DFT results

compound	symmetry	system	theory	remark	result
rhombohedral MgPt3(SO4)6	R3	-	r2SCAN and HSE06	-	maximum TSM electromechanical coupling k² 1.4 %; maximum e31,f of a clamped film 0.20 C m⁻²; largest energy harvesting figure of merit e31,f²/ε 0.66 GPa
monazite-type LaAsO4	P21/c	-	r2SCAN	-	calculated min. direct gap 5.26 eV
Li18Cd11Sn10S38	P1	-	r2SCAN	-	V/N 23.4 Å³/atom
tetragonal ordered MgSn0.5Si0.5As2	I-4	-	HSE06	-	valence-band Nv*K* at the HSE06 level 1.0; smallest principal hole effective mass (HSE06) 0.48 m₀; mh* in the heaviest direction (HSE06) 0.68 m₀; HSE06 minimum direct VB1–VB2 splitting near the VBM 0.04 eV; assured valence-band Fermi surface complexity factor Nv*K* from HSE06 1.0; assured valence-band density of states effective mass at the HSE06 level 0.59 m₀
rhombohedral Ca4Zn3Ga	R-3m	-	r2SCAN	metallic, and in good metals electrons carry most of the heat	bulk-to-shear modulus ratio 1.50; longitudinal sound velocity vL 4.45 km/s; shear sound velocity 2.65 km/s; Debye-averaged speed of sound 2.93 km/s; θ_Debye 301 K; amorphous limit of the lattice thermal conductivity 0.65 W/m-K
rhombohedral BaAu6Ga	R-3m	-	r2SCAN	-	real part of the relative permittivity at 633 nm -6.1; ε2 at 633 nm 20
trigonal Fe2Si	P-3m1	-	r2SCAN	-	coefficient of thermal expansion (CTE) in the a direction at room temperature 10.2 ppm/K; coefficient of linear thermal expansion (CLTE) parallel to b at room temperature 10.2 ppm/K; axial thermal expansivity αc at room temperature 12.4 ppm/K
tetragonal LaAgZnGa2	I-4m2	-	r2SCAN	-	V/N 20.3 Å³/atom
orthorhombic Ru2Si3	-	-	r2SCAN	-	elastic constant C11 353 GPa; elastic constant C12 146 GPa; elastic constant C13 120 GPa; elastic constant C22 409 GPa; elastic constant C23 135 GPa; elastic constant C33 391 GPa
rhombohedral Ga7S10	R32	-	r2SCAN	-	mean onsite force constant of the gallium atoms 180 N/m; mean onsite force constant of the sulfur atoms 151 N/m
GdMgNi4	F-43m	-	r2SCAN	-	imaginary part of the dielectric constant due to interband transitions at 3 eV 11; imaginary part of the dielectric constant due to interband transitions at 5 eV 9.3
SrY2O4	Pnma	F on O's site, site 4c at 0.49 0.25 0.28, in the growth that favours it most	r2SCAN with HSE06 band edges	further charges may be stable	formation energy (EF = Eg/2) -1.04 eV
BaAu6Si2	P4/mmm	-	r2SCAN	-	wavelength at the reflectance minimum 620 nm; reflectance at the dip 43 %
CuClF	Pmmn	-	r2SCAN+rVV10	-	nearest-neighbour Cu–F distance 2.03 angstrom; nearest-neighbour Cu–Cl distance 2.21 angstrom
monoclinic Cs18Br19	P2/m	-	HSE06	-	calculated energy gap 3.21 eV
NbOBr2Cl	C2	-	r2SCAN + spin-orbit coupling	-	spin splitting of the valence band 19 meV; valence-band linear Rashba/Dresselhaus spin-splitting coefficient 0.12 eV Å; conduction band spin-splitting energy 5 meV